vdW-DF3-opt1 predicts that AlIn (space group Pmma) (remark: doubtful: it includes the strain energy of another functional's geometry) has a mixing energy relative to Al and In in the P63/mmc structure of 154.2 meV per atom.